First-principles data

DFT-r2SCAN run on Cs₂KPb₃Po(CO₃)₂F₃ [P3m1] finished: volume per atom = 21 Å^3/atom
r²SCAN+U run on Mg30FeNbO32 [P4/mmm] finished: volume per atom = 9 Å^3/atom
r²SCAN+rVV10 run on Pb₂HgCl₆ [Pnnm] finished: volume per atom = 30 Å^3/atom
HSEsol run on SrSiF6 [R-3] finished: volume per atom = 16 Å^3/atom
DFT-r2SCAN run on AgCu6Ge [P-6m2] finished: volume per atom = 13 Å^3/atom
r²SCAN+U run on Y₃Bi₅O₁₂ [P2₁2₁2₁] finished: volume per atom = 16 Å^3/atom
DFT-r2SCAN run on ZrFe₅Ge [Pnma] finished: volume per atom = 14 Å^3/atom
DFT-r2SCAN run on ZrWTi₂Si₄ [Pmmm] finished: volume per atom = 15 Å^3/atom
r²SCAN+rVV10 run on Sn₃Se₃S [P2₁/m] finished: volume per atom = 26 Å^3/atom
DFT-PBEsol run on PrCuAl₃ [I4mm] finished: volume per atom = 18 Å^3/atom
DFT-PBEsol run on Zr₂Co₄MgZn [Amm2] finished: volume per atom = 14 Å^3/atom
rSCAN run on Ge₃SeTe₂ [P3m1] finished: volume per atom = 27 Å^3/atom